Simulation summary

hybrid DFT (HSE06) predicts that substitutional Hf on the Ga site paired with substitutional Li on the Ga site in β-gallia in C2/m, #12 has a transition level above valence band (+2/+1) of 0.66 eV, a transition level below conduction band (+2/+1) of 3.52 eV, a transition level above valence band (+1/0) of 0.85 eV, a transition level below conduction band (+1/0) of 3.33 eV, a transition level above valence band (0/-1) of 1.15 eV and a transition level below conduction band (0/-1) of 3.03 eV.
r²SCAN with HSE06 band edges gives a native O interstitial in lanthanum bismuth oxide (LaBiO4) in C2/c, #15 (remark: further charges may be stable) a transition level above valence band (0/-1) of 2.33 eV and a transition level below conduction band (0/-1) of 0.12 eV.
hybrid DFT (HSE06) predicts that substitutional C on the O site in BaAl2P4O14 in P-1, #2 (site 2i at 0.23 0.64 0.98) has a transition level above valence band (-1/-2) of 5.95 eV and a transition level below conduction band (-1/-2) of 1.53 eV.
r²SCAN with HSE06 band edges predicts that the O vacancy in TiSi2O6 in C2/c, #15 (site 8f at 0.14 0.49 0.96) has a transition level above valence band (+2/+1) of 3.12 eV and a transition level below conduction band (+2/+1) of 2.09 eV.